According to r²SCAN+rVV10, Cs3CeY3Se8 [R-3m] has an ab-plane hole mass of 0.78 m_0 and a c-axis hole mass mh,c of 12 m_0.
At the r²SCAN level, Cs3NbF8 [P6_3mc, hexagonal] shows a c-axis hole mass mh,c of 4.7 m_0.
At the r²SCAN level, Li5ReO5 [C2/m, monoclinic] shows a hole effective mass along b of 2.2 m_0 and an effective mass of holes at an angle of 26° to [101] of 3.1 m_0.
According to r²SCAN, Li6HfTi2N6 [P-3, trigonal] has an ab-plane hole mass of 0.50 m_0 and a c-axis hole mass mh,c of 6.1 m_0.
At the r²SCAN+U+rVV10 level, Ni(N2H5)2(SO4)2 [P-1, triclinic] shows an effective mass of holes at an angle of 3° to [101] of 1.9 m_0, an effective mass of holes at 21° to the b-axis of 27 m_0 and an effective mass of holes at an angle of 22° to [11−1] of 44 m_0.
According to r²SCAN+U, CsMo(AsO4)2 [P-1] has a hole effective mass mh* at 4° from the b* axis of 3.4 m_0 and a hole effective mass at 3° from the a axis of 5.7 m_0.
At the r²SCAN level, CuNbO3 [R-3c, rhombohedral] shows an ab-plane hole mass of 2.9 m_0 and a c-axis hole mass mh,c of 4.2 m_0.
According to r²SCAN+U, BaMnF4 [Cmc21] has a c-axis hole mass mh,c of 43 m_0.